We ran PET-MAD-S 1.6 (machine-learned potential) on CsIrS2 (space group R3m) and found that its unit cell volume (hexagonal axes, Z = 3) is 270.7 Å³.

When AlRuLa2O6 (space group R-3) is calculated with r2SCAN, the unit cell volume (hexagonal axes) is 350.5 Å³ and the number of formula units Z is 3.

We ran r2SCAN on W4V5 (space group P-3m1) and found that its unit cell volume (9 atoms) is 129.0 Å³.

When Au3AgMg6Ba (space group Amm2) is calculated with PBEsol, the unit cell volume is 472.7 Å³ and the number of formula units Z is 2.

When Cd2Ge2AsP3 (space group C2) is calculated with vdW-DF-cx, the unit cell volume is 374.4 Å³, the number of formula units Z is 2 and the volume per atom is 23.40 Å³.

When Cu2AuLa (space group Cmcm) is calculated with PBEsol, the unit cell volume (16 atoms) is 300.1 Å³.

We ran MACE-MPA-0 (machine-learned potential) on Ta2ScYO8 (space group P2) and found that its unit cell volume (12 atoms) is 151.2 Å³.

When Ir4Ni (space group R-3m) is calculated with r2SCAN, the unit cell volume (hexagonal axes) is 203.6 Å³ and the number of atoms in the cell is 15.

We ran r2SCAN on AlInN2 (space group P3m1) and found that its unit cell volume is 155.1 Å³ and its number of formula units Z is 3.

When WReMoNbS8 (space group Pmm2) is calculated with PBE+D3(BJ), the unit cell volume (Z = 1) is 206.4 Å³.

When Al6GaP6As (space group R3m) is calculated with LDA, the unit cell volume (hexagonal axes, 42 atoms) is 851.8 Å³ and the volume per atom is 20.28 Å³.

When In5As4Sb (space group I-4m2) is calculated with r2SCAN, the unit cell volume (20 atoms) is 595.8 Å³.